Computed values

When MgCoPt₂ intermetallic (P4/mmm) is calculated with DFT (r2SCAN), the magnetic moment is 0.00 μB/formula unit.
We ran DFT (r2SCAN) on lithium barium plutonium oxide (LiBaPuO₅) (C2/c) and found that its net magnetic moment is 0.00 μB per formula unit.
When titanium tungsten molybdenum sulfide (TiW₁₀Mo₃S) (P4/nmm) is calculated with DFT (r2SCAN), the magnetic moment is 0.00 μB per formula unit.
We ran r²SCAN+rVV10 on CHBr3 (P-3) and found that its total spin moment per formula unit is 0.00 μB.
When cobalt iridium silicide (Co₃IrSi₈) (Pm-3m) is calculated with DFT (r2SCAN), the magnetic moment per formula unit is 0.00 μB.
We ran r²SCAN+rVV10 on La2Zn3P4 (Pmc21) and found that its total magnetic moment is 0.00 μB/formula unit.
We ran DFT (PBEsol) on strontium lanthanum nickel boride (SrLaNi₈B₂) (P6/mmm) and found that its magnetic moment is 0.00 μB per formula unit.
We ran DFT (PBE) on cadmium copper tungsten oxide (CdCuW₂O₈) (P2) (remark: doubtful; another spin order may be lower) and found that its net moment is 1.00 μB per formula unit.